Simulation summary

Calculations on NaAc₃Mn₂O₉ (P3̄m1, no. 164) with r2SCAN+U yield a basal-plane hole effective mass of 3.3 mₑ and a m_h* along c of 5.4 mₑ.
With r2SCAN+U, we obtain for BaVF₆ (C2/m, no. 12) an effective mass of holes in a direction inclined at 3° to [101] of 15 mₑ, an effective mass of holes in a direction inclined at 20° to [101̄] of 18 mₑ and an effective mass of holes in the b direction of 25 mₑ.